{"compound": "Cs3Ce2DyS6", "space_group": "C2/m", "method": "r2SCAN+rVV10", "conduction-band effective mass [m₀]": 0.63}
{"compound": "Hf3ZrS8", "space_group": "R-3m", "system": "+2.4% uniaxial strain along [1-100]", "method": "GLLB-SC", "conduction-band effective mass [m₀]": 0.54}
{"compound": "cubic Sr₇CaTi₈O₂₄", "space_group": "Pm3̄m", "method": "r2SCAN meta-GGA", "conduction-band effective mass [m₀]": 0.69}
{"compound": "C14H4Br10", "space_group": "P-1", "method": "r2SCAN+rVV10", "conduction-band effective mass [m₀]": 0.70}
{"compound": "monoclinic V₂O₂F₃", "space_group": "Cc", "method": "r2SCAN+U", "conduction-band effective mass [m₀]": 8.00}
{"compound": "pure-silica ZSM-23 (SiO₂)", "space_group": "Pmmn", "experimental value": "SiO2 (amorphous): electron mass = 0.5 m_e (film, tunnelling effective mass, thermally grown thin oxide, Fowler-Nordheim tunnelling)", "method": "r2SCAN meta-GGA", "conduction-band effective mass [m₀]": 0.63}
{"compound": "monoclinic C₁₄H₆Cl₂F₄N₆", "space_group": "P2₁/c", "method": "r2SCAN+rVV10", "conduction-band effective mass [m₀]": 16.00}
{"compound": "Cu2MnO4", "space_group": "I41/amd", "method": "r2SCAN+U", "conduction-band effective mass [m₀]": 1.50}
{"compound": "orthorhombic cesium lead bromide", "system": "-1.5% biaxial strain in (010), no Poisson relaxation", "method": "DFT (PBEsol)", "conduction-band effective mass [m₀]": 0.65}
{"compound": "monoclinic AgAuN₂O₆", "space_group": "P2", "method": "DFT-LDA", "conduction-band effective mass [m₀]": 1.77}
{"compound": "rhombohedral ordered Cd₀.₂Zn₀.₈O", "space_group": "R3m", "method": "r2SCAN+D4", "conduction-band effective mass [m₀]": 0.14}
{"compound": "monoclinic CaLaCrTaO₆", "space_group": "Pc", "method": "r2SCAN+U", "conduction-band effective mass [m₀]": 1.50}
{"compound": "monoclinic Si₃TeO₈", "space_group": "C2", "method": "SCAN+rVV10", "conduction-band effective mass [m₀]": 1.45}
{"compound": "rhombohedral Ga₂Al₂P₃Sb", "space_group": "R3m", "method": "SCAN", "conduction-band effective mass [m₀]": 0.16}
{"compound": "RbOsTeO6", "space_group": "P312", "method": "r2SCAN meta-GGA", "conduction-band effective mass [m₀]": 1.80}
{"compound": "monoclinic K₂(PF₆)Br", "space_group": "C2/m", "method": "r2SCAN meta-GGA", "conduction-band effective mass [m₀]": 0.53}
{"compound": "tetragonal RbAlTe₂", "space_group": "I4/mcm", "method": "SG4", "conduction-band effective mass [m₀]": 0.34}
{"compound": "monoclinic Cd(BF₄)₂", "space_group": "C2/c", "method": "r2SCAN meta-GGA", "conduction-band effective mass [m₀]": 0.85}
{"compound": "tetragonal ZnFeSnO₄", "space_group": "P4₁22", "method": "r2SCAN+U", "conduction-band effective mass [m₀]": 0.30}
{"compound": "rhombohedral SbInSeTe₂", "space_group": "R3m", "method": "r2SCAN+rVV10", "remark": "doubtful", "conduction-band effective mass [m₀]": 0.22}
{"compound": "orthorhombic RbNa₂H₃", "space_group": "Immm", "method": "rSCAN", "conduction-band effective mass [m₀]": 0.67}
{"compound": "trigonal K₃MgV₂F₉", "space_group": "P3̄m1", "method": "r2SCAN+U", "conduction-band effective mass [m₀]": 0.54}
{"compound": "monoclinic MgHg₂S₃", "space_group": "Cm", "system": "ordered Cm structure", "method": "LAK", "conduction-band effective mass [m₀]": 0.14}
{"compound": "orthorhombic LiTlCe₂S₄", "space_group": "Cmcm", "method": "r2SCAN+rVV10", "conduction-band effective mass [m₀]": 1.30}
{"compound": "trigonal CsHgRuCl₆", "space_group": "P312", "method": "r2SCAN+rVV10", "conduction-band effective mass [m₀]": 5.50}
{"compound": "UCuPO", "space_group": "P4/nmm", "method": "r2SCAN meta-GGA", "conduction-band effective mass [m₀]": 1.40}
{"compound": "cubic perovskite BaSiO3", "space_group": "Pm-3m", "method": "WC", "conduction-band effective mass [m₀]": 0.23}
{"compound": "orthorhombic YNbO₂(TeO₃)₂", "space_group": "Cmce", "method": "r2SCAN meta-GGA", "conduction-band effective mass [m₀]": 4.50}
{"compound": "monoclinic Na₃ScSb₂S₆", "space_group": "C2/m", "method": "r2SCAN meta-GGA", "conduction-band effective mass [m₀]": 0.61}
{"compound": "tetragonal BaGaAlS₄", "space_group": "P4/nbm", "method": "r2SCAN meta-GGA", "conduction-band effective mass [m₀]": 0.40}
{"compound": "orthorhombic lithium gallium hydride (LiGaH₄)", "space_group": "Cmcm", "method": "r2SCAN meta-GGA", "conduction-band effective mass [m₀]": 0.60}
{"compound": "tetragonal YAlTa₂O₈", "space_group": "I4̄", "method": "DFT (PBEsol)", "conduction-band effective mass [m₀]": 1.32}